Formula  Space group  Case  Method  Computed E_g [eV]  lab value
Al2YSi2  P-3m1, no. 164  -  vdW-DF-C09  0.00  band gap 0 eV (CaAl2Si2 type, a metal, no gap)
ScOCl (scandium oxychloride)  Cmcm, no. 63  -  HSE  5.97  -
AlTaO4 (aluminum tantalate)  Pbcn, no. 60  (010) facet, film 11.3 angstroms in thickness  GGA-PBEsol  3.38  -
ordered AlP0.5As0.5  P3m1, no. 156  (0001) plane strained biaxially by +3.6%  GW (G0W0@PBE)  2.04  -
ordered Mg0.5Zn0.5O  P4/mmm, no. 123  (001) biaxial strain, ε_∥ = +2.4%, ε_⊥ = 0  HSE06@PBE  3.13  Mg0.5Zn0.5O (alloy): band gap 4.5 eV (film, metastable solid solution)
InOCl (indium oxychloride)  Pmmn, no. 59  -  HSE  4.01  -
Sn2GaBr4Cl  I4/mcm, no. 140  -  HSE  3.30  -
SnSi3  P3m1  -  r²SCAN  0.15  -
ordered ZnS0.5Te0.5  P3m1, no. 156  pressurized to 2 GPa  GGA-PBEsol  0.26  ZnS0.5Te0.5 (alloy) at ambient pressure: band gap 2.36 eV
BeTe (beryllium telluride)  F-43m, no. 216  uniaxially strained by +1% along [111], zero transverse strain  GW (G0W0@PBEsol)  2.69  unstrained BeTe (zinc blende, F-43m): band gap 2.8 eV (300 K, indirect, optical reflection)
GaAg  P-6m2, no. 187  -  GGA-PBEsol  0.00  -
SBr2 (sulfur dibromide)  Fdd2, no. 43  -  HSE  2.56  -
CuS2 (copper disulfide)  Pa-3, no. 205  -  HSE  0.00  band gap 0 eV (pyrite, a metal, no gap)
NbTeCl  Pnma  -  HSEsol  0.00  -
CsNO2  Cmcm  -  HSE  4.12  -
marcasite-type RuAs2  Pnnm  -2.25% biaxial strain in the (100) plane, other dimensions held  GGA-PBE  0.31  unstrained RuAs2 (Pnnm): optical gap 0.8 eV (powder, 295 K, approximate, diffuse reflectance)